At the HSE06, on the structure from r2SCAN level, La3SnO6 [R-3] shows an electronic contribution to the relative permittivity at the HSE06 level of 4.03. According to GGA-PBEsol, a (001) film of Cr3Co (about 8 Å thick ({110} on the underlying cubic axes), with Fe for the outermost Co) (remark: doubtful) has a total magnetic moment per atom of 0.30 μ_B/atom. According to r2SCAN with spin–orbit coupling, Co2GaGe [P4/mmm] has a total spin magnetisation (μ₀M_spin) of 0.36 T. At the r²SCAN level, HfIn2 [Cmmm] shows a lightness (L*) of 81, an a* of 0.00, a CIE b* of 0.00 and a CIELAB chroma C* of 0.00.